First-principles data

crystal, symmetry, functional, result
Ti-V-Cu-In compound TiVCu4In2, "P4/mmm, No. 123", r2SCAN meta-GGA, "5s orbital population per In atom (occupied states) 1.2; indium 5s band centre (filled states only, Fermi level at zero) -7.07 eV; 5p orbital population per In atom (occupied states) 3.0; indium 5p band centre (filled states only, Fermi level at zero) -3.63 eV"
Mn-Ru-Al compound MnRu4Al3, "P4/mmm, No. 123", r2SCAN meta-GGA, "3d orbital population per Mn atom (occupied states) 5.5; manganese 3d band centre (filled states only, Fermi level at zero) -2.61 eV; 4d orbital population per Ru atom (occupied states) 7.5; ruthenium 4d band centre (filled states only, Fermi level at zero) -2.31 eV; 3p orbital population per Al atom (occupied states) 2.1; aluminum 3p band centre (filled states only, Fermi level at zero) -3.60 eV"
PtAlIrO6 (platinum aluminum iridium oxide), "P-31c, No. 163", r2SCAN meta-GGA, "2p orbital population per O atom (occupied states) 4.9; oxygen 2p band centre (filled states only, Fermi level at zero) -4.55 eV"
Pd-Zn-Bi compound Pd9Zn2Bi, "P4/mmm, No. 123", r2SCAN meta-GGA, "4d orbital population per Pd atom (occupied states) 9.4; palladium 4d band centre (filled states only, Fermi level at zero) -2.59 eV; 3d orbital population per Zn atom (occupied states) 10; zinc 3d band centre (filled states only, Fermi level at zero) -6.89 eV; 6s orbital population per Bi atom (occupied states) 1.8; bismuth 6s band centre (filled states only, Fermi level at zero) -11.03 eV"
Ca-Pt-Ag-Ga compound Ca2Pt4AgGa3, "P-4m2, No. 115", r2SCAN meta-GGA, "5d orbital population per Pt atom (occupied states) 9.1; platinum 5d band centre (filled states only, Fermi level at zero) -3.42 eV; 4d orbital population per Ag atom (occupied states) 9.8; silver 4d band centre (filled states only, Fermi level at zero) -5.00 eV; 4s orbital population per Ga atom (occupied states) 1.4; gallium 4s band centre (filled states only, Fermi level at zero) -6.79 eV"
Nb10Ti2Ba6Si8O51, "P1, No. 1", r2SCAN meta-GGA, 5p orbital population per Ba atom (occupied states) 5.9; centre of gravity of the occupied Ba 5p states with respect to the top of the valence band -10.26 eV; 3d orbital population per Ti atom (occupied states) 2.0; centre of gravity of the occupied Ti 3d states with respect to the top of the valence band -2.95 eV; 4d orbital population per Nb atom (occupied states) 2.5; centre of gravity of the occupied Nb 4d states with respect to the top of the valence band -3.50 eV
C13H14N2O6S, P-1, r²SCAN+rVV10, 2p orbital population per C atom (occupied states) 2.7; centre of gravity of the occupied C 2p states with respect to the top of the valence band -4.96 eV; 1s orbital population per H atom (occupied states) 0.6; centre of gravity of the occupied H 1s states with respect to the top of the valence band -6.81 eV; 2p orbital population per O atom (occupied states) 4.8; centre of gravity of the occupied O 2p states with respect to the top of the valence band -3.48 eV
La-Ag-Zn compound La3Ag2Zn, "P4/mmm, No. 123", r2SCAN meta-GGA, "5d orbital population per La atom (occupied states) 2.4; lanthanum 5d band centre (filled states only, Fermi level at zero) -1.64 eV; 4f orbital population per La atom (occupied states) 0.1; lanthanum 4f band centre (filled states only, Fermi level at zero) -1.28 eV; 4d orbital population per Ag atom (occupied states) 9.7; silver 4d band centre (filled states only, Fermi level at zero) -5.06 eV"
Ba5Y8Mn4O21 (barium yttrium manganese oxide), "I4/m, No. 87", r²SCAN+U, 5p orbital population per Ba atom (occupied states) 5.8; centre of gravity of the occupied Ba 5p states with respect to the top of the valence band -12.56 eV; 4d orbital population per Y atom (occupied states) 1.2; centre of gravity of the occupied Y 4d states with respect to the top of the valence band -3.96 eV; 3d orbital population per Mn atom (occupied states) 5.2; centre of gravity of the occupied Mn 3d states with respect to the top of the valence band -3.00 eV
CdGaBO4, I-4, r2SCAN meta-GGA, 2p orbital population per B atom (occupied states) 1.0; centre of gravity of the occupied B 2p states with respect to the top of the valence band -4.80 eV; 2p orbital population per O atom (occupied states) 5.0; centre of gravity of the occupied O 2p states with respect to the top of the valence band -2.54 eV
TaTlH2Cl8, "P-1, No. 2", r²SCAN+rVV10, 3p orbital population per Cl atom (occupied states) 5.3; centre of gravity of the occupied Cl 3p states with respect to the top of the valence band -1.77 eV
Sc-Ag-Ga compound Sc5AgGa2, "I4/mcm, No. 140", r2SCAN meta-GGA, "3d orbital population per Sc atom (occupied states) 1.8; scandium 3d band centre (filled states only, Fermi level at zero) -1.32 eV; 4d orbital population per Ag atom (occupied states) 9.7; silver 4d band centre (filled states only, Fermi level at zero) -5.24 eV; 4s orbital population per Ga atom (occupied states) 1.2; gallium 4s band centre (filled states only, Fermi level at zero) -6.56 eV"
Ba2Cu3ZnGe4 (barium copper zinc germanide), "P-4m2, No. 115", r2SCAN meta-GGA, "4s orbital population per Ge atom (occupied states) 1.7; germanium 4s band centre (filled states only, Fermi level at zero) -8.17 eV; 4p orbital population per Ge atom (occupied states) 3.5; germanium 4p band centre (filled states only, Fermi level at zero) -2.43 eV"
Mn2CoB2 (manganese cobalt boride), "Cmmm, No. 65", r2SCAN meta-GGA, "3d orbital population per Mn atom (occupied states) 5.7; manganese 3d band centre (filled states only, Fermi level at zero) -2.79 eV; 3d orbital population per Co atom (occupied states) 7.7; cobalt 3d band centre (filled states only, Fermi level at zero) -2.66 eV; 2p orbital population per B atom (occupied states) 2.8; boron 2p band centre (filled states only, Fermi level at zero) -5.32 eV"
Tl6Se2S, C2/m, r²SCAN+rVV10, 6s orbital population per Tl atom (occupied states) 1.7; centre of gravity of the occupied Tl 6s states with respect to the top of the valence band -5.18 eV; 6p orbital population per Tl atom (occupied states) 1.2; 4p orbital population per Se atom (occupied states) 4.5; centre of gravity of the occupied Se 4p states with respect to the top of the valence band -2.34 eV; 3p orbital population per S atom (occupied states) 4.6
InTiTe2 (indium titanium telluride), "R3m, No. 160", r²SCAN+rVV10, "5s orbital population per In atom (occupied states) 1.8; indium 5s band centre (filled states only, Fermi level at zero) -4.27 eV; 5p orbital population per In atom (occupied states) 1.2; 3d orbital population per Ti atom (occupied states) 2.8; titanium 3d band centre (filled states only, Fermi level at zero) -2.07 eV; 5s orbital population per Te atom (occupied states) 1.7"
Al2MnCoBa2F14, "C2/c, No. 15", r²SCAN+U, 5p orbital population per Ba atom (occupied states) 5.9; centre of gravity of the occupied Ba 5p states with respect to the top of the valence band -10.67 eV; 3d orbital population per Co atom (occupied states) 7.1; centre of gravity of the occupied Co 3d states with respect to the top of the valence band -2.12 eV; 3d orbital population per Mn atom (occupied states) 5.1; centre of gravity of the occupied Mn 3d states with respect to the top of the valence band -1.63 eV
Zr4Ti2Ga3N3 (zirconium titanium gallium nitride), "C2/c, No. 15", r2SCAN meta-GGA, "4d orbital population per Zr atom (occupied states) 2.8; zirconium 4d band centre (filled states only, Fermi level at zero) -2.94 eV; 3d orbital population per Ti atom (occupied states) 2.7; titanium 3d band centre (filled states only, Fermi level at zero) -2.49 eV; 4s orbital population per Ga atom (occupied states) 1.2; gallium 4s band centre (filled states only, Fermi level at zero) -6.45 eV"
Sr2GaSi (strontium gallium silicide), "P21/m, No. 11", r2SCAN meta-GGA, "4s orbital population per Ga atom (occupied states) 1.4; gallium 4s band centre (filled states only, Fermi level at zero) -5.82 eV; 4p orbital population per Ga atom (occupied states) 2.9; gallium 4p band centre (filled states only, Fermi level at zero) -1.53 eV; 3p orbital population per Si atom (occupied states) 3.6; silicon 3p band centre (filled states only, Fermi level at zero) -1.77 eV"
Hf2Rh5AlB2 (hafnium rhodium aluminum boride), "P4/mbm, No. 127", r2SCAN meta-GGA, "2p orbital population per B atom (occupied states) 2.5; boron 2p band centre (filled states only, Fermi level at zero) -5.02 eV"
La2NiAuC (lanthanum nickel gold carbide), "P4/mmm, No. 123", r2SCAN meta-GGA, "5d orbital population per La atom (occupied states) 2.1; lanthanum 5d band centre (filled states only, Fermi level at zero) -2.57 eV; 4f orbital population per La atom (occupied states) 0.2; lanthanum 4f band centre (filled states only, Fermi level at zero) -2.24 eV; 3d orbital population per Ni atom (occupied states) 8.7; nickel 3d band centre (filled states only, Fermi level at zero) -2.46 eV"
Yb-Pt-Hg compound YbPt4Hg, "F-43m, No. 216", r2SCAN meta-GGA, "5d orbital population per Hg atom (occupied states) 9.9; mercury 5d band centre (filled states only, Fermi level at zero) -7.35 eV"
Ba-Mg-Ga compound BaMg4Ga2, "Cmmm, No. 65", r2SCAN meta-GGA, "5p orbital population per Ba atom (occupied states) 6.0; barium 5p band centre (filled states only, Fermi level at zero) -13.51 eV; 4s orbital population per Ga atom (occupied states) 1.5; gallium 4s band centre (filled states only, Fermi level at zero) -6.03 eV; 4p orbital population per Ga atom (occupied states) 3.3; gallium 4p band centre (filled states only, Fermi level at zero) -1.77 eV"
Rh6SiB2, Immm, r2SCAN meta-GGA, "4d orbital population per Rh atom (occupied states) 8.2; rhodium 4d band centre (filled states only, Fermi level at zero) -3.15 eV; 3p orbital population per Si atom (occupied states) 2.6; silicon 3p band centre (filled states only, Fermi level at zero) -5.02 eV; 2p orbital population per B atom (occupied states) 2.4; boron 2p band centre (filled states only, Fermi level at zero) -5.41 eV"